Calculated properties

Task: estimate the r²SCAN with HSE06 band edges result for the IrGa/c-BN (001) metal-semiconductor junction (remark: this method failed its lab check).
Answer: Ec − EF at the interface 3.38 eV and EF − Ev at the interface 2.40 eV

Q: What does evGW0@r²SCAN give for triclinic C10H6S2 (P-1)?
A: The theoretical direct band gap is 4.784 eV.

Task: estimate the r2SCAN result for hexagonal Ga3IrBa2 (P6_3/mmc).
Answer: elastic constant C11 57.5 GPa, elastic constant C12 25.9 GPa, elastic constant C13 40.4 GPa, elastic constant C33 152 GPa and elastic constant C44 38.9 GPa

Q: What does SevenNet-l3i5+D3(BJ) (machine-learned potential) give for monoclinic Ga2In3P4Sb (Cm)?
A: The V/N is 25.1 Å³ per atom.

Q: What does HSE06 give for the (001) surface of BaLa2SnO6 (P21/c) (17.4 Å film)?
A: The theoretical Eg is 3.80 eV.

Task: estimate the r²SCAN+rVV10 result for hexagonal YbCsSe2 (P6_3/mmc).
Answer: Yb 5d contribution to N(EF) in states per eV per Yb atom 0.026, Yb 4f contribution to N(EF) in states per eV per Yb atom 1.95 and Se 4p contribution to N(EF) in states per eV per Se atom 0.47

Q: What does r²SCAN + SOC give for hole carriers in tetragonal AuCsBr3 perovskite (I4/mmm) (remark: The undoped crystal's own electrons and holes change the coefficient by 10 μV/K or more up to 10¹⁹ per cm³ at 600 K and up to 10¹⁹ at 900 K, and the second set's often at heavier doping and lower temperature too. Those values hang on the gap, and on giving electrons and holes the same relaxation time. r2SCAN usually makes a gap too narrow. HSE06 gives these bands a gap of 0.72 eV)?
A: The max. power factor/τ (T = 300 K) is 14 ×10¹⁰ W/(m K² s), the max. power factor/τ (T = 600 K) is 36 ×10¹⁰ W/(m K² s) and the max. power factor/τ (T = 900 K) is 55 ×10¹⁰ W/(m K² s).

Q: What does r²SCANh give for monoclinic Bi2NbRb7Sb2 (P2_1)?
A: The theoretical smallest direct band-gap energy Eg,dir is 1.50 eV, the calculated density is 4.23 g/cm3 and the decomposition energy (negative if stable) is 23 meV atom⁻¹.

Q: What does r2SCAN give for trigonal Hf6CN2 (P-31m)?
A: The V/N is 15.8 Å³ per atom.

Task: estimate the LDA result for MgCd2ZnSe4 (P-42m).
Answer: heat of formation -0.74 eV atom⁻¹

Q: What does r²SCAN+rVV10 shifted to the HSE06 gap give for monoclinic Ga4Na3RbSe6 (C2/m)?
A: The n∞ is 2.41, the electronic dielectric constant is 5.82, the real refractive index (589 nm) is 2.65, the Δn(λ → ∞) is 0.086, the Δn(589 nm) is 0.103 and the direct absorption onset at α = 1 μm⁻¹ is 2.25 eV.

Q: What does r2SCAN give for a neutral bromine vacancy (site 6 of 6) in triclinic Ag3CsBr6 (P1) (30-site supercell, all Δμ = 0 relative to the elemental phases)?
A: The energy of formation is 0.49 eV.